DFT results

compound & space group & functional & remark & volume dependence of the magnetic moment, ∂ln m/∂ln V & bulk modulus under hydrostatic loading [GPa] \\
\hline
AgMn$_3$C$_4$O$_{12}$ & #155 & r²SCAN+U & - & 0.16 & 94.8 \\
In$_2$Eu & #194 & r2SCAN meta-GGA & - & -0.02 & 42.8 \\
Ba(O$_2$)$_2$ (barium superoxide) & #15 & r2SCAN meta-GGA & - & 0.05 & 51.2 \\
AuAg$_2$F$_6$ & #14 & r2SCAN meta-GGA & - & 0.00 & 22.1 \\
BaSr2 & Cmcm & r2SCAN meta-GGA & - & -0.25 & 10.8 \\
Fe$_2$HoB$_2$ & #139 & r2SCAN meta-GGA & 4f moments left out & -0.02 & 129 \\
Mn$_4$MoSc & #216 & r2SCAN meta-GGA & - & 1.30 & 88.6 \\
Al$_4$Mn$_5$Ta & #123 & r2SCAN meta-GGA & - & 0.96 & 102 \\
TiVW & P3m1 & r2SCAN meta-GGA & - & 4.66 & 174 \\
Zn$_3$Ba$_4$Ge & #25 & r2SCAN meta-GGA & - & -0.46 & 18.4 \\
Ir$_2$SrSb$_2$ & #129 & r2SCAN meta-GGA & - & 7.81 & 114 \\
Pt$_2$Pd$_3$Co$_3$ & #65 & r2SCAN meta-GGA & - & 0.21 & 200 \\
GaCo$_5$Hf$_2$B$_2$ & #127 & r2SCAN meta-GGA & - & 9.97 & 213 \\
AlCr$_3$V & #8 & r2SCAN meta-GGA & - & 1.88 & 114 \\
Mn$_2$MoGeN & #127 & r2SCAN meta-GGA & - & 1.30 & 143 \\
Co$_8$Mg$_3$Sc & #156 & r2SCAN meta-GGA & - & 0.66 & 131 \\